Computed values

| formula | symmetry | method | mean distance d_avg of the 2 nearest atoms from the Ge site [Å] |
|---|---|---|---|
| Ge₂H₁₂B₂N₂ | P2₁/c | r²SCAN+rVV10 | 1.532 |